First-principles data

## TaCo2PH (Cmcm, orthorhombic)
r2SCAN results
total spin moment per formula unit: 0.00 μB

## La2CoAlO6 (P4/mmm, tetragonal)
PBE results
remark: doubtful: the k-mesh, or the interpolation on it, may be too coarse
total spin moment per formula unit: 0.20 μB

## IrV3O9 (P-31c, trigonal)
r2SCAN results
total spin moment per formula unit: 0.00 μB

## Ba2SrIrO6 (C2/m, monoclinic)
r2SCAN+rVV10 results
total spin moment per formula unit: 0.00 μB

## Cr2AgO4 (Fd-3m, cubic)
PBE+U results
total spin moment per formula unit: 5.00 μB

## CuTa2O6 (copper(II) tantalate) (Cmmm, orthorhombic)
PBEsol results
remark: another spin order may be lower
total spin moment per formula unit: 1.00 μB

## LiNiVF6 (P4_2nm, tetragonal)
r2SCAN results
total spin moment per formula unit: 0.00 μB

## Sb2AsS2 (C2/m)
r2SCAN+D4 results
total spin moment per formula unit: 0.00 μB

## AgRhTeO6 (P-31c, trigonal)
r2SCAN results
total spin moment per formula unit: 0.00 μB

## NbSe2Br2 (C2/m, monoclinic)
r2SCAN+D4 results
total spin moment per formula unit: 0.00 μB

## Ca3PdCu (R3, rhombohedral)
r2SCAN results
total spin moment per formula unit: 0.00 μB

## VWSi (Pnma, orthorhombic)
r2SCAN results
total spin moment per formula unit: 0.00 μB

## YIr5 (P6/mmm, hexagonal)
r2SCAN results
total spin moment per formula unit: 0.00 μB

## KLiS2O7 (P2, monoclinic)
HSE06 results
total spin moment per formula unit: 0.00 μB

## SrSn (Cmcm)
PBE results
total spin moment per formula unit: 0.00 μB

## MnZn4 (Im-3m)
r2SCAN results
remark: not the ground state
total spin moment per formula unit: 0.00 μB

## CsLaHg2Cd2 (P-3m1, trigonal)
r2SCAN results
total spin moment per formula unit: 0.00 μB

## LaZnSiH (P3m1, trigonal)
HSE06 results
total spin moment per formula unit: 0.00 μB

## Pd4Bi (R-3m, rhombohedral)
r2SCAN results
total spin moment per formula unit: 0.00 μB

## RbCl3 (P6_3/mmc, hexagonal)
r2SCAN+rVV10 results
total spin moment per formula unit: 0.00 μB

## ThScCu4 (F-43m, cubic)
r2SCAN results
total spin moment per formula unit: 0.00 μB

## Sb4B3N3Te3 (P3, trigonal)
rev-vdW-DF2 results
total spin moment per formula unit: 0.00 μB

## AgTeO3 (R3, rhombohedral)
r2SCAN results
total spin moment per formula unit: 0.00 μB

## Co3NiCu2 (Pm, monoclinic)
PBEsol results
remark: another spin order may be lower
total spin moment per formula unit: 5.60 μB

## KNa3TcO5 (C2/m, monoclinic)
r2SCAN results
total spin moment per formula unit: 0.00 μB

## FeCo2Rh (Pmm2, orthorhombic)
BLYP results
remark: not the ground state
total spin moment per formula unit: 5.83 μB

## massicot (lead(II) oxide)
HSEsol results
total spin moment per formula unit: 0.00 μB

## RuRhNi2Cu8 (I4/mmm, tetragonal)
mBEEF results
remark: another spin order may be lower
total spin moment per formula unit: 2.71 μB

## Cs8NaAu6 (R-3, rhombohedral)
PBEsol results
total spin moment per formula unit: 0.00 μB

## HgBiSb (C2/m, monoclinic)
r2SCAN+rVV10 results
total spin moment per formula unit: 0.00 μB

## Na2MnO3 (C2/m)
PBE+U results
remark: other calculations of this phase find no net moment
total spin moment per formula unit: 3.0 μB

## CoCu2 (Fm-3m, cubic)
PBEsol results
remark: another spin order may be lower
total spin moment per formula unit: 1.65 μB